First-principles data

Compound & Symmetry & System & Method & Remark & Result \\
\hline
hcp Ru & P63/mmc & V substituting for Ru, 6.25% V & HSE06 & - & DOS near E$_{F}$ (about ±0.4 eV) 0.605 states/eV per atom \\
Ru2NiCu & P2/m & neutral Ni-on-Cu antisite, 32-atom cell & PBEsol & - & DOS near E$_{F}$ (about ±0.4 eV) 1.279 states/eV per atom \\
Pd$_{7}$W & I4/mmm, no. 139 & - & HISS & - & DOS near E$_{F}$ (about ±0.4 eV) 0.497 states/eV per atom \\
Mg4Zn3 & R-3 & Cu substituting for Mg (next to 8 Mg and 6 Zn), 1 in 16 & PBEsol & - & DOS near E$_{F}$ (about ±0.4 eV) 0.293 states/eV per atom \\
MoPtNi2 & I4/mmm & - & HSE06 & - & DOS near E$_{F}$ (about ±0.4 eV) 0.550 states/eV per atom \\
Ti$_{4}$BaO$_{6}$ & P4/mmm, no. 123 & $\mathrm{V_{Ti}}^{0}$ center (5-fold site), calculated in a cell of 33 atoms & HSEsol & - & DOS near E$_{F}$ (about ±0.4 eV) 0.226 states/eV per atom \\
GaAl & C2/m, no. 12 & 2/2 superlattice & r²SCAN+D3(BJ) & - & DOS near E$_{F}$ (about ±0.4 eV) 0.348 states/eV per atom \\
PdLa & P2$_{1}$/m, no. 11 & - & PBEsol & doubtful: it relaxed to a cell whose proportions differ from the given one's by over 8% & DOS near E$_{F}$ (about ±0.4 eV) 0.763 states/eV per atom \\
Hf6CoZn2 & P-62m & - & HSE06 & - & DOS near E$_{F}$ (about ±0.4 eV) 0.822 states/eV per atom \\
PdVTi$_{3}$Si$_{3}$ & Pm, no. 6 & $\mathrm{v_{Pd}}^{0}$ center, calculated in a cell of 32 atoms & HSE06 & - & DOS near E$_{F}$ (about ±0.4 eV) 0.508 states/eV per atom \\
MnRuPt2Ni2 & P2/m & - & PBEsol & - & DOS near E$_{F}$ (about ±0.4 eV) 1.320 states/eV per atom; max. atomic spin moment m$_{s}$ 2.861 μ_B \\
Zn$_{14}$AgHf & Amm2, no. 38 & - & r²SCAN+D3(BJ)-ATM+SOC & - & DOS near E$_{F}$ (about ±0.4 eV) 0.282 states/eV per atom \\
Ni$_{3}$Sc$_{3}$Mg$_{2}$ & P6$_{3}$/mcm, no. 193 & $\mathrm{Mn_{Ni}}$ center, sublattice concentration 1/12 & HSE06 & - & DOS near E$_{F}$ (about ±0.4 eV) 0.622 states/eV per atom; spin polarisation near the Fermi level -1.99 %; net magnetic moment of the simulation cell (spin only) 3.011 μ_B; max. atomic spin moment m$_{s}$ 4.308 μ_B \\
HfCo4As2 & P42/mnm & Ga substituting for As, 1 in 8 & r2SCAN & - & DOS near E$_{F}$ (about ±0.4 eV) 0.608 states/eV per atom; spin polarisation near the Fermi level -37.34 %; net magnetic moment of the simulation cell (spin only) 22.67 μ_B; max. atomic spin moment m$_{s}$ 1.547 μ_B \\
Pb$_{2}$Co$_{4}$MnTi & P4/nmm, no. 129 & cell parameters taken from TiMnCo$_{4}$Sn$_{2}$ & PBEsol & - & DOS near E$_{F}$ (about ±0.4 eV) 0.539 states/eV per atom; spin polarisation near the Fermi level 14.81 %; max. atomic spin moment m$_{s}$ 3.288 μ_B \\
Ti6VMoC4 & R3m & neutral Ti vacancy (site 1 of 2), 24-atom cell & PBEsol & - & DOS near E$_{F}$ (about ±0.4 eV) 0.658 states/eV per atom \\